AlN2Y (P3m1)
functional: PBEsol
E_form: -1.33 eV per atom

ErNaP2S6 (P-1)
functional: r2SCAN
E_form: -1.08 eV per atom